{"compound": "BaSr2CaSb2O", "space_group": "I4mm", "method": "r2SCAN", "cell volume (Z = 2) [Å³]": 439.8}
{"compound": "monoclinic Co₂Ag₂Cu₃", "space_group": "C2/m, no. 12", "method": "PBEsol", "cell volume (Z = 2) [Å³]": 178.3, "volume per atom [Å³]": 12.74}
{"compound": "trigonal TbRh₃Sn₂", "space_group": "P3̄m1, no. 164", "method": "PBEsol", "cell volume [Å³]": 105.9, "number of formula units Z": 1, "volume per atom [Å³]": 17.65}
{"compound": "rhombohedral CdSnS₃", "space_group": "R3̄, no. 148", "method": "PET-OMat-S+D3(BJ) (machine-learned potential)", "cell volume (hexagonal axes, 30 atoms) [Å³]": 662.0}
{"compound": "hexagonal Al₆N₅P", "space_group": "P6̄m2, no. 187", "method": "PET-OMat-S+D3(BJ) (machine-learned potential)", "cell volume [Å³]": 199.4, "number of formula units Z": 1}
{"compound": "tetragonal RbBa₄Sb₃O", "space_group": "I4/mcm, no. 140", "method": "r2SCAN", "cell volume [Å³]": 1352, "number of formula units Z": 4, "volume per atom [Å³]": 37.56}
{"compound": "NiMn5N5", "space_group": "P4/nmm", "method": "r2SCAN", "cell volume (Z = 2) [Å³]": 207.0}
{"compound": "monoclinic NiPt₇Si₈", "space_group": "Pm, no. 6", "method": "PET-OMat-S (machine-learned potential)", "cell volume (Z = 1) [Å³]": 239.0}
{"compound": "rhombohedral Si₂CGe", "space_group": "R3m, no. 160", "method": "PBE", "cell volume (hexagonal axes) [Å³]": 184.3, "number of atoms in the cell": 12}
{"compound": "CaInF6", "space_group": "Fm-3m", "method": "MACE-MPA-0 (machine-learned potential)", "cell volume (Z = 4) [Å³]": 708.9, "volume per atom [Å³]": 22.15}
{"compound": "Ba2(NH2)2S", "space_group": "C2/m", "method": "r2SCAN", "cell volume (Z = 2) [Å³]": 317.5}
{"compound": "orthorhombic Cd₂Sn₂S₃Te", "space_group": "Pmmm, no. 47", "method": "PET-OMat-S (machine-learned potential)", "cell volume [Å³]": 199.1, "number of atoms in the cell": 8}
{"compound": "hexagonal CaIrO₃", "space_group": "P6₃22, no. 182", "method": "OFR2", "cell volume (Z = 2) [Å³]": 134.4, "volume per atom [Å³]": 13.44}
{"compound": "Cs2Rb2Na8AsP3", "space_group": "Fmm2", "method": "r2SCAN", "cell volume [Å³]": 2006, "number of formula units Z": 4}
{"compound": "tetragonal TiZnMg₂", "space_group": "P4/mmm, no. 123", "method": "PBEsol", "cell volume (Z = 1) [Å³]": 70.19, "volume per atom [Å³]": 17.55}
{"compound": "monoclinic Sr₂PtI", "space_group": "P2₁/m, no. 11", "method": "PBEsol", "cell volume [Å³]": 251.9, "number of formula units Z": 2}
{"compound": "orthorhombic Co₂PtNi", "space_group": "Amm2, no. 38", "method": "PBEsol", "cell volume [Å³]": 186.7, "number of formula units Z": 4}
{"compound": "tetragonal Rh₂Ir₃", "space_group": "I4/mmm, no. 139", "method": "r2SCAN", "cell volume [Å³]": 140.1, "number of formula units Z": 2}
{"compound": "CrMn5", "space_group": "Amm2", "method": "MEAM (force field)", "cell volume (Z = 2) [Å³]": 149.0, "volume per atom [Å³]": 12.42}
{"compound": "hexagonal NbSi", "space_group": "P6₃/mmc, no. 194", "method": "r2SCAN", "cell volume (Z = 2) [Å³]": 64.21, "volume per atom [Å³]": 16.05}
{"compound": "Na2Nb2O3S3", "space_group": "R3", "method": "PBE", "cell volume (hexagonal axes) [Å³]": 512.8, "number of atoms in the cell": 30}
{"compound": "zinc-blende InP", "method": "r2SCAN", "cell volume [Å³]": 205.8, "number of atoms in the cell": 8}
{"compound": "CuAu-type InGaAs₂", "method": "PET-MAD-S 1.6 (machine-learned potential)", "cell volume (4 atoms) [Å³]": 102.3, "volume per atom [Å³]": 25.57}
{"compound": "Zn7Cu", "space_group": "Fmmm", "method": "r2SCAN", "cell volume [Å³]": 440.8, "number of formula units Z": 4, "volume per atom [Å³]": 13.78}
{"compound": "monoclinic Sr₂PbCu₂O₅", "space_group": "Cm, no. 8", "method": "r2SCAN", "cell volume [Å³]": 284.4, "number of formula units Z": 2, "volume per atom [Å³]": 14.22}
{"compound": "Hg6S5Se", "space_group": "P3m1", "method": "Stillinger-Weber (force field)", "cell volume (Z = 1) [Å³]": 307.1}
{"compound": "tetragonal KInS₂", "space_group": "I4̄2d, no. 122", "method": "PET-OMAD-S (machine-learned potential)", "cell volume [Å³]": 454.6, "number of formula units Z": 4}
{"compound": "tetragonal Th₂NBiO", "space_group": "I4̄m2, no. 119", "method": "LAK", "cell volume (10 atoms) [Å³]": 226.3}
{"compound": "C14 TiCr2", "space_group": "P63/mmc", "method": "r²SCAN+D4", "cell volume [Å³]": 158.0, "number of formula units Z": 4, "volume per atom [Å³]": 13.17}
{"compound": "tetragonal ReGaSi", "space_group": "P4/nmm, no. 129", "method": "PBEsol", "cell volume [Å³]": 81.77, "number of formula units Z": 2}
{"compound": "ScSbSe3", "space_group": "P21/m", "method": "HSE06+D3", "cell volume [Å³]": 265.8, "number of atoms in the cell": 10}
{"compound": "hexagonal Bi₃(TeO₆)(BO₃)", "space_group": "P6₃, no. 173", "method": "vdW-DF2", "cell volume [Å³]": 425.0, "number of formula units Z": 2}